Calculated properties

At the full matrix elements in PBEsol, on HSE06's bands level, AlScCO [P63mc] shows a full-matrix-element electron mobility of 98 cm²/Vs.